First-principles data

r²SCAN+DMFT at 600 K with no U on the anions run on cubic BaCl12Mn4 (Im-3) finished: DMFT optical conductivity integrated up to 0.5 eV, normalized to the band-structure value = 54 %, daylight transmittance of a 10 nm film of the metal from dynamical mean-field theory = 81 %, solar absorptivity of the planar metal surface from dynamical mean-field theory = 87 %, DMFT-calculated linear absorption coefficient for 633 nm light = 10.4 per μm, reflectivity at 633 nm (DMFT) = 13 %, paramagnetic band gap in the DMFT optical calculation = 0.0 eV